Calculated properties

Task: estimate the r2SCAN meta-GGA result for YFe2Ga [Pmma].
Answer: cell volume V (Z = 2) 137.0 Å³